amorphous Zr2Al2O7, O vacancy by HSE06 (remark: this method failed its lab check; a learned potential made the glass) -> σ[ε(+2/+1)] over sites, level referenced to the VBM 0.51 eV, σ[ε(+1/0)] over sites, level referenced to the VBM 0.20 eV, σ[ε(0/-1)] over sites, level referenced to the VBM 0.30 eV, σ[ε(-1/-2)] over sites, level referenced to the VBM 0.47 eV, σ[ε(+2/0)] over sites, level referenced to the VBM 0.19 eV, σ[ε(0/-2)] over sites, level referenced to the VBM 0.32 eV